Calculated properties

| compound | space group | theory | remark | magnetic moment [μB per formula unit] |
|---|---|---|---|---|
| tetragonal Ti9Si7 | I-42m, No. 121 | PBEsol | - | 0.00 |
| La2NiMnS6 | Fm-3m | LDA | another spin order may be lower | 3.40 |
| tetragonal H4Pb2CuO4I2 | P4mm, No. 99 | PBEsol+U | another spin order may be lower | 1.00 |
| orthorhombic LuB3O6 | Ibam, No. 72 | r2SCAN | - | 0.00 |
| Ni4GeP | P21/m | r2SCAN | - | 0.00 |
| rhombohedral LaCr4Se8 | R-3m, No. 166 | r2SCAN | - | 11.02 |
| tetragonal YVRu2 | P4/mmm, No. 123 | r2SCAN | - | 0.2 |
| monoclinic Co3Cu4Ni | Pm, No. 6 | PBEsol | another spin order may be lower | 5.20 |